Within r2SCAN meta-GGA, Be12 Cd3 Po1 Te14 in Imm2, #44 is found to have a net magnetic moment of 0.00 μB per formula unit.